Within DFT-HSE06, La3SbSe2 (Immm) is found to have a calculated bandgap energy of 0.00 eV.

Within DFT-r2SCAN, Pd2CuBi (Fm-3m) is found to have an ε″ (interband, 3 eV) of 15 and an ε″ (interband, 5 eV) of 6.7.